First-principles data

We ran r2SCAN+rVV10 on Pa$\bar{3}$ MgSe$_2$(100) on top of P2$_1$/c TaON(11$\bar{1}$) and found that its ideal work of separation (W$_{sep}$) is 0.621 J/m², its minimum interfacial distance is 2.12 Å and its interface dipole barrier is 0.155 eV.

When PbHgSTe [I-4m2] is calculated with r2SCAN, the ΔH$_f$ is -0.24 eV/atom.

When YAg$_3$Te$_3$ [R$\bar{3}$, #148] is calculated with r2SCAN+rVV10, the average QTAIM charge of Ag is 0.15 e, the average QTAIM charge of Y is 1.84 e and the average QTAIM charge of Te is -0.76 e.

We ran r2SCAN and HSE06 on Y$_2$Cu$_2$O$_5$ [Pna2$_1$, #33] and found that its total (electronic + ionic) dielectric constant is 12.1.

When Y2ZrRu3 [Cmmm] is calculated with r2SCAN, the volume-specific absorption cross-section σ$_{abs}$/V of a small sphere in H₂O (400–700 nm) is 15 μm²/μm³ and the volume-specific absorption cross-section σ$_{abs}$/V of a small sphere in H₂O (700–1350 nm) is 7.7 μm²/μm³.

When NaFe3(PO4)3 [C2/c] is calculated with r2SCAN+U, the spacing between the uppermost valence band and the next one of like spin is 0.00 eV.

We ran WC on CeAu2Al [Fm-3m, cubic] (constrained to the CeAu2In lattice) and found that its total magnetic moment per atom is 0.15 μB/atom.

When HfAuAl [P6$_3$/mmc, #194] is calculated with PBEsol, the elastic constant C$_{33}$ is 141.6 GPa, the elastic constant C$_{44}$ is 65.19 GPa, the Poisson's ratio (Hill) is 0.325, the longitudinal wave velocity of the polycrystalline aggregate is 4.146 km s⁻¹, the transverse acoustic velocity v$_T$ in polycrystalline form is 2.113 km s⁻¹ and the θ$_D$ from elastic constants is 270.9 K.

When MnPO$_4$ [C2/c, #15] is calculated with r2SCAN+U and HSE06, the total (electronic + ionic) dielectric constant is 8.7.

We ran r2SCAN on ZrRu$_6$Al$_5$ [Immm, #71] and found that its volume-specific absorption cross-section σ$_{abs}$/V of a small sphere in H₂O (400–700 nm) is 17 μm²/μm³ and its volume-specific absorption cross-section σ$_{abs}$/V of a small sphere in H₂O (700–1350 nm) is 8.0 μm²/μm³.

We ran r2SCAN with HSE06 band edges on a Li-for-Ca substitution ($\mathrm{Li_{Ca}}$) in CaSc$_2$TiO$_6$ [R3, #146] (at the chemical potential limit most favorable to the defect) and found that its defect formation energy at the valence band maximum (q = +1) is 0.42 eV, its defect formation energy at the valence band maximum (q = 0) is 1.22 eV and its defect formation energy at the valence band maximum (q = -1) is 2.24 eV.

When TlCaSbI$_6$ [P312, #149] is calculated with r2SCAN+rVV10, the electron effective mass is 0.70 m_0.

When Al3BN2Sb2 [Cm] is calculated with HSE06, the ΔH$_f$ is -0.24 eV/atom.

When Si$_2$GeSn [R3m, #160] (biaxially strained by +1.6% in the (0001) plane) is calculated with PBEsol, the calculated E$_{gap}$ is 0.00 eV.

When Sc$_4$CuAu$_2$Ga [R$\bar{3}$m, #166] is calculated with r2SCAN, the plasma energy is 4.62 eV, the rms band velocity at the Fermi level is 5.06 ×10⁵ m/s, the ρ·λ is 12.3 ×10⁻¹⁶ Ω m², the min. plasma freq. is 4.52 eV, the plasma frequency along the direction where it is highest is 4.66 eV and the ρ$_{0λ}$ along the best axis is 12.0 ×10⁻¹⁶ Ω m².

We ran r2SCAN on ZrGe [Cmcm] and found that its elastic constant C$_{44}$ is 45.3 GPa, its elastic constant C$_{55}$ is 138 GPa and its elastic constant C$_{66}$ is 61.9 GPa.